{"compound": "yttrium ruthenium aluminum boride (Y2Ru6Al3B)", "space_group": "P-6m2, #187", "method": "DFT-r2SCAN", "density of states within about 0.4 eV of the Fermi level [states/eV per atom]": 0.972}
{"compound": "Zr2Ge", "space_group": "P31m", "system": "neutral Ge vacancy (site 1 of 2), 27-atom cell", "method": "AM05", "density of states within about 0.4 eV of the Fermi level [states/eV per atom]": 0.891}
{"compound": "intermetallic Au6Zn2Cu", "space_group": "P-1, #2", "method": "DFT-r2SCAN", "density of states within about 0.4 eV of the Fermi level [states/eV per atom]": 0.274, "highest zone-centre vibration of the computed cell [cm⁻¹]": 179.3}
{"compound": "L12 CuAu3", "system": "Zn_Au center, 1 of 24 replaced", "method": "r²SCAN+rVV10", "density of states within about 0.4 eV of the Fermi level [states/eV per atom]": 0.289}